Simulation summary

[r²SCAN and r²SCAN+rVV10] Ba2GeTe4 [Ama2, No. 40]: highest polar longitudinal optical phonon frequency = 229 1/cm